r2SCAN meta-GGA gives Ru2 W3 (R-3m, rhombohedral) a formation enthalpy of 0.28 eV per atom. r2SCAN+U predicts that LaMo2O6 (P21) has a ΔE to next VB (same spin) of 0.03 eV. r2SCAN+U predicts that murdochite-type Mg₆MnO₈ has a calculated energy gap of 3.28 eV. r2SCAN+rVV10 gives C6H6N4O (P21/c) an average partial charge on carbon by Bader partitioning of 0.78 e, an average partial charge on hydrogen by Bader partitioning of 0.28 e, an average partial charge on oxygen by Bader partitioning of -1.25 e and an average partial charge on nitrogen by Bader partitioning of -1.28 e. r2SCAN+rVV10 predicts that La4 Sb2 Sn1 Te1 (I-4m2, tetragonal) has a main component V_zz of the EFG tensor at Sn of -3.05 ×10²¹ V/m², a quadrupole asymmetry parameter for tin of 0.00, a main component V_zz of the EFG tensor at Te of -0.70 ×10²¹ V/m² and a quadrupole asymmetry parameter for tellurium of 0.00. r2SCAN meta-GGA predicts that O11 Zr6 (Pmm2, orthorhombic) has an elastic tensor component C11 of 332 GPa, an elastic tensor component C12 of 185 GPa, an elastic tensor component C13 of 59.3 GPa, an elastic tensor component C22 of 371 GPa, an elastic tensor component C23 of 67.9 GPa and an elastic tensor component C33 of 280 GPa. r2SCAN meta-GGA predicts that Sr2Pt4SnSb3 (P-4m2) has a Drude plasma frequency of 4.48 eV, a v_F,rms of 6.18 ×10⁵ m/s, a resistivity–mean free path product (ρλ) of 16.1 ×10⁻¹⁶ Ω m², a minimum plasma frequency of 3.17 eV, a maximum Drude plasma frequency of 5.01 eV and a ρλ product along the best axis of 13.3 ×10⁻¹⁶ Ω m². r2SCAN meta-GGA predicts that the (001) surface plane of O5 Si1 Sr3 (P4/ncc, tetragonal) (top layer half a plane of Sr, then O, from the bulk band edges) has a VBM depth below vacuum of 2.15 eV.